Calculations on orthorhombic CaTeO4 (space group Pbcn, no. 60) (for T = 300 K) with r²SCAN yield a frequency below which heat is carried (50%) of 54 cm-1 and a frequency below which heat is carried (90%) of 159 cm-1.

Calculations on tetragonal Zn5Al2S8 (space group I-4m2, no. 119) (for T = 300 K) with r²SCAN yield a frequency below which heat is carried (50%) of 45 cm-1 and a frequency below which heat is carried (90%) of 87 cm-1.

Calculations on orthorhombic ZnMnInS4 (space group Imma, no. 74) (for T = 300 K) with r²SCAN yield a frequency below which heat is carried (50%) of 39 cm-1 and a frequency below which heat is carried (90%) of 123 cm-1.

Calculations on TiIrZnAl (space group F-43m) (at 600 K) with r²SCAN yield a frequency below which heat is carried (50%) of 71 cm-1 and a frequency below which heat is carried (90%) of 268 cm-1.

Calculations on monoclinic RbInP2O7 (space group P2_1/c, no. 14) (for T = 300 K) with r²SCAN yield a frequency below which heat is carried (50%) of 50 cm-1 and a frequency below which heat is carried (90%) of 273 cm-1.

Calculations on NaNbO2F2 (space group P21/c) (at 300 K) with r²SCAN yield a frequency below which heat is carried (50%) of 58 cm-1 and a frequency below which heat is carried (90%) of 529 cm-1.

With r²SCAN+U+rVV10, we obtain for Tl2Ni(H2P2O7)2·2H2O (space group P-1) (at 300 K) a frequency below which heat is carried (50%) of 40 cm-1 and a frequency below which heat is carried (90%) of 337 cm-1.

With r²SCAN+U, we obtain for tetragonal BiMnIrO6 (space group P4_2nm, no. 102) (for T = 300 K) a frequency below which heat is carried (50%) of 64 cm-1 and a frequency below which heat is carried (90%) of 181 cm-1.

Calculations on alpha-Zr2O(PO4)2 (space group C2/m, no. 12) (for T = 600 K) with r²SCAN yield a frequency below which heat is carried (50%) of 68 cm-1 and a frequency below which heat is carried (90%) of 223 cm-1.

Calculations on PbPdF4 (space group I4/mcm) (at 300 K) with r²SCAN yield a frequency below which heat is carried (50%) of 40 cm-1 and a frequency below which heat is carried (90%) of 204 cm-1.

Calculations on CsICl2 (space group R-3m) (at 300 K) with r²SCAN+rVV10 yield a frequency below which heat is carried (50%) of 37 cm-1 and a frequency below which heat is carried (90%) of 241 cm-1.

With r²SCAN, we obtain for tetragonal NaMnP (space group P4/nmm, no. 129) (for T = 300 K) a frequency below which heat is carried (50%) of 71 cm-1 and a frequency below which heat is carried (90%) of 155 cm-1.

With r²SCAN+U, we obtain for tetragonal FeIn2O4 (space group I4_1/amd, no. 141) (for T = 600 K) a frequency below which heat is carried (50%) of 51 cm-1 and a frequency below which heat is carried (90%) of 154 cm-1.

With r²SCAN, we obtain for rhombohedral CdGa4P4S (space group R3m, no. 160) (for T = 600 K) a frequency below which heat is carried (50%) of 74 cm-1 and a frequency below which heat is carried (90%) of 127 cm-1.

With r²SCAN+U, we obtain for perovskite InCrO3 (for T = 600 K) a frequency below which heat is carried (50%) of 68 cm-1 and a frequency below which heat is carried (90%) of 379 cm-1.

With r²SCAN+rVV10, we obtain for Al2Se3 (space group Imm2) (at 300 K) a frequency below which heat is carried (50%) of 56 cm-1 and a frequency below which heat is carried (90%) of 119 cm-1.